Calculated properties

compound, space group, functional, result, lab value
CoV, Pm3̄m, DFT-r2SCAN, mean Fermi velocity 3.138 10⁵ m/s; spin polarisation near the Fermi level 67.91 %; largest spin moment on one atom 1.508 μB, -
SrHfO₃, Cmcm, DFT-PBEsol, formation energy -3.33 eV/atom, SrHfO3 (Pnma): formation enthalpy -426.26 kcal/mol (298 K)